Simulation summary

| formula | symmetry | method | remark | result |
|---|---|---|---|---|
| CaLaPd₅Ga₂ | P4/mmm | r²SCAN | - | energy above hull 46 meV/atom; cohesive energy 4.38 eV/atom; states at Fermi level 0.31 per eV per atom; unenhanced Sommerfeld coefficient 6.57 mJ/(mol K²); density 8.39 g/cm³ |
| ZrCo₂Sn₂ | Pmmn | r²SCAN | - | energy above hull 84 meV/atom; cohesive energy 4.57 eV/atom; states at Fermi level 0.33 per eV per atom; unenhanced Sommerfeld coefficient 3.85 mJ/(mol K²); density 8.38 g/cm³; formation energy with spin-orbit coupling -0.233 eV/atom |
| Ag₂Zn₂Ga | C2/c | r²SCAN | - | energy above hull 39 meV/atom; cohesive energy 2.31 eV/atom; states at Fermi level 0.23 per eV per atom; unenhanced Sommerfeld coefficient 2.65 mJ/(mol K²); density 8.77 g/cm³ |
| Ba₂Cu₂Al₃ | C2/m | r²SCAN | - | energy above hull 52 meV/atom; cohesive energy 3.47 eV/atom; states at Fermi level 0.44 per eV per atom; unenhanced Sommerfeld coefficient 7.28 mJ/(mol K²); density 4.89 g/cm³ |
| La₅Mg₄Ag | P4/mmm | r²SCAN | - | energy above hull 6 meV/atom; cohesive energy 3.09 eV/atom; states at Fermi level 0.80 per eV per atom; unenhanced Sommerfeld coefficient 18.9 mJ/(mol K²); density 4.87 g/cm³ |
| PrRhSn | P-62m | r²SCAN | 4f levels left out | energy above hull 0.0 meV/atom; states at Fermi level 0.79 per eV per atom; unenhanced Sommerfeld coefficient 5.55 mJ/(mol K²); density 8.89 g/cm³; formation energy with spin-orbit coupling -0.886 eV/atom |
| Sc₃Ni₈Ge | R3m | r²SCAN | - | energy above hull 69 meV/atom; cohesive energy 4.85 eV/atom; states at Fermi level 0.75 per eV per atom; unenhanced Sommerfeld coefficient 21.2 mJ/(mol K²); density 7.17 g/cm³ |
| ZrCoRhIn | F-43m | r²SCAN | - | energy above hull 0.0 meV/atom; cohesive energy 5.14 eV/atom; states at Fermi level 0.31 per eV per atom; unenhanced Sommerfeld coefficient 2.96 mJ/(mol K²); density 9.33 g/cm³ |